DFT results

compound  space group  method  result
melt-quenched amorphous germanium-arsenic-selenium-sulfur (29 at.% Ge, 24 at.% As, 34.8 at.% Se and 12.2 at.% S)  -  a learned potential  density 4.162 g/cm^3; atom density 35.593 atoms/nm³; mean number of nearest neighbours per atom 2.827
TlAgHfSeS₂  #11  r2SCAN meta-GGA  mean Bader charge on thallium atoms 0.66 e; mean Bader charge on silver atoms 0.23 e; mean Bader charge on hafnium atoms 2.21 e; mean Bader charge on selenium atoms -0.82 e; mean Bader charge on sulfur atoms -1.13 e